Computed values

Cs2NaInBr6 (space group Fm-3m)
functional: HSE06 hybrid DFT
volume of the unit cell: 1424 Å³
number of formula units Z: 4

GeO8Si2Sn (space group P2/m)
functional: r2SCAN+rVV10
volume of the unit cell: 109.5 Å³
number of atoms in the cell: 12

HfSiO4 (space group Cmmm)
functional: PET-OMat-S (machine-learned potential)
volume of the unit cell (Z = 2): 124.1 Å³
volume per atom: 10.34 Å³

NbPtSn2Te8 (space group P3m1)
functional: rev-vdW-DF2
volume of the unit cell: 344.2 Å³
number of atoms in the cell: 12

SnBiSbTe4 (space group R3m)
functional: rev-vdW-DF2
volume of the unit cell (hexagonal axes): 700.4 Å³
number of formula units Z: 3

beta-Ga2O3 (space group C2/m)
functional: DFT (PBEsol)
volume of the unit cell: 213.5 Å³
number of formula units Z: 4

TiWSi2 (space group Pmn21)
functional: TM
volume of the unit cell (Z = 2): 114.2 Å³
volume per atom: 14.28 Å³

Si7Sn (space group Pm)
functional: DFT-LDA
volume of the unit cell: 167.8 Å³
number of formula units Z: 1

Co3S5Ti (space group P-3m1)
functional: r2SCAN+rVV10
volume of the unit cell (72 atoms): 1066 Å³

AgAl3Mg4 (space group P4/mmm)
functional: AM05
volume of the unit cell (Z = 1): 150.2 Å³

Ba4ZrRu3O12 (space group R-3m)
functional: r2SCAN meta-GGA
volume of the unit cell (hexagonal axes): 842.5 Å³
number of atoms in the cell: 60

IKO4 (space group P2/c)
functional: r2SCAN meta-GGA
volume of the unit cell (12 atoms): 193.6 Å³

cubic antiperovskite Sr3GeO (space group Pm-3m)
functional: DFT (PBEsol)
volume of the unit cell: 124.9 Å³
number of formula units Z: 1
volume per atom: 24.97 Å³

Al7As7InP (space group Cm)
functional: HSE06 hybrid DFT
volume of the unit cell: 740.7 Å³
number of formula units Z: 2

AlCu (space group P4/nmm)
functional: SevenNet-0 (machine-learned potential)
volume of the unit cell (4 atoms): 54.02 Å³
volume per atom: 13.51 Å³

As2CsCu3K2 (space group R-3m)
functional: HSE06 hybrid DFT
volume of the unit cell (hexagonal axes, 24 atoms): 642.3 Å³
volume per atom: 26.76 Å³

Bi2KNbO6 (space group C2/m)
functional: r2SCAN meta-GGA
volume of the unit cell (Z = 4): 630.1 Å³

Cu2HgZn (space group Pmmm)
functional: PET-MAD-S 1.6 (machine-learned potential)
volume of the unit cell: 57.16 Å³
number of formula units Z: 1

C2O7Ti2 (space group P-1)
functional: r2SCAN+rVV10
volume of the unit cell: 120.1 Å³
number of formula units Z: 1

Sc3BN (space group Cmcm)
functional: r2SCAN meta-GGA
volume of the unit cell (20 atoms): 294.0 Å³
volume per atom: 14.70 Å³

SeTeZr (space group P-3m1)
functional: optB88-vdW
volume of the unit cell: 173.2 Å³
number of formula units Z: 2

SSeZn2 (space group P2)
functional: MACE-MPA-0 (machine-learned potential)
volume of the unit cell: 240.3 Å³
number of formula units Z: 3

CoNiGeSi3 (space group R3m)
functional: SevenNet-l3i5 (machine-learned potential)
volume of the unit cell (hexagonal axes): 243.2 Å³
number of atoms in the cell: 18
volume per atom: 13.51 Å³

AsCa2Ir3 (space group R-3m)
functional: TM
volume of the unit cell (hexagonal axes): 314.5 Å³
number of atoms in the cell: 18
volume per atom: 17.47 Å³